| Compound | Symmetry | Method | Result |
|---|---|---|---|
| Cd1 Ge4 O10 Zn1 | Amm2, orthorhombic | PBEsol | unit-cell volume 361.5 Å³; number of atoms in the cell 32 |
| C$_{13}$H$_{12}$N$_2$O$_2$ | P$\bar{1}$, triclinic | PET-OMat-S+D3(BJ) (machine-learned potential) | unit cell volume 552.3 Å³; number of atoms in the cell 58; volume per atom 9.522 Å³ |
| O6 Rb3 Sc1 Y2 | C2/m, monoclinic | r2SCAN | volume of the unit cell 390.0 Å³; number of atoms in the cell 24 |
| L12 Pt$_3$Ga | - | SevenNet-l3i5 (machine-learned potential) | unit-cell volume 61.43 Å³; number of atoms in the cell 4 |
| wolframite-type FeVO$_4$ | - | PBEsol | unit cell volume 116.9 Å³; number of formula units Z 2 |
| Cd1 Cr1 F6 In1 | P312, trigonal | HSE06 | unit cell volume (9 atoms) 161.3 Å³ |
| La4Mn3FeSi4 | I-42m | SevenNet-l3i5 (machine-learned potential) | unit cell volume 484.4 Å³; number of formula units Z 2 |
| O28 Rb6 V11 | P1, triclinic | r2SCAN+U | unit-cell volume 700.2 Å³; number of formula units Z 1; volume per atom 15.56 Å³ |
| Fe2 Ge1 Si1 | P2$_1$, monoclinic | MACE-MPA-0 (machine-learned potential) | cell volume V 93.77 Å³; number of atoms in the cell 8 |
| Cs3NbSe4 | Pnma | r2SCAN+rVV10 | volume of the unit cell 1241 Å³; number of formula units Z 4 |
| Mo1 N2 W1 | P$\bar{3}$m1, trigonal | PBE | cell volume 40.66 Å³; number of formula units Z 1; volume per atom 10.17 Å³ |
| HgS | P42/mnm | AM05 | volume of the unit cell (Z = 4) 217.9 Å³; volume per atom 27.24 Å³ |